Computed values

Calculations on ZnAg₂Si₂ (space group C2/m, No. 12) with vdW-DF2 (remark: doubtful: this method may have relaxed the cell to another structure than the given one) yield a bulk modulus of 42 GPa.